DFT results

## gallium nitride–a-AlO1.09N0.27 interface
r2SCAN with hybrid band edges results
remark: a learned potential made the glass
VBO (semiconductor relative to the insulator): 0.592 eV

## FSTb (P4/nmm), substitutional zirconium on the terbium site, in the growth that favours it most
r2SCAN with HSE06 band edges results
remark: further charges may be stable
formation energy with the Fermi level at midgap: 0.00 eV

## MnSi (P2_1/c)
r2SCAN results
stiffness matrix element C44: 91.2 GPa
stiffness matrix element C55: 84.0 GPa
stiffness matrix element C66: 75.7 GPa
stiffness matrix element C15: -21.1 GPa
stiffness matrix element C25: -1.0 GPa
stiffness matrix element C35: 19.1 GPa

## Ge2NiRhY (I-4m2)
r2SCAN results
zz component of the Rh electric-field-gradient tensor in its principal axis system: -3.12 ×10²¹ V/m²
Rh quadrupolar asymmetry parameter ηQ: 0.00
zz component of the Ge electric-field-gradient tensor in its principal axis system: 5.73 ×10²¹ V/m²
Ge quadrupolar asymmetry parameter ηQ: 0.61
unsigned quadrupole coupling constant (QCC) of Ge: 27.2 MHz
highest NQR transition frequency for Ge: 4.39 MHz

## Ca2LaSe4Sr (P2/m)
r2SCAN+rVV10 results
volume-normalized absorption cross section of a small nanosphere in water (400–700 nm): 2.4 μm²/μm³
volume-normalized absorption cross section of a small nanosphere in water (700–1350 nm): 20 μm²/μm³

## Ca2CdP2 (Cmc2_1)
r2SCAN results
effective mass of holes in the a direction: 0.24 m_e
hole effective mass along b: 0.87 m_e
effective mass of holes in the c direction: 1.6 m_e

## C2/c Al2Ge2O7(110) on Pm-3m CsPbBr3(110)
r2SCAN+rVV10 with HSE06 band edges results
VBO (film relative to the substrate): -3.80 eV
CBO (film relative to the substrate): 0.839 eV

## Au6SrZn6 (Immm)
r2SCAN results
ε2^inter(0.5 eV): 104
ε2^inter(0.75 eV): 92
ε2^inter(1 eV): 70
ε2^inter(1.25 eV): 34
ε2^inter(1.5 eV): 25
ε2^inter(2 eV): 14

## AlBi2CrO6 (R3), at 600 K
r2SCAN+U results
median mean free path (MFP) of heat-conducting phonons: 25 nm
median phonon group velocity (heat-carrying modes): 2.7 km/s
median lifetime of the phonons responsible for heat conduction: 8.0 ps

## AuCuI4RbTl (C2), -1% uniaxial strain along [100]
r2SCAN results
lowest optical phonon frequency at Γ (imaginary shown as negative): 19.81 cm^-1

## beta-Nb2C (P-31m), (11-21) surface
r2SCAN results
surface energy per unit area: 2.7 J m⁻²

## AuCo2Ta2 (P4/mbm)
r2SCAN + spin-orbit coupling results
orbital moment per Co atom (M ∥ c): 0.044 μ_B
orbital moment μL of Co for spins parallel to the a axis: 0.054 μ_B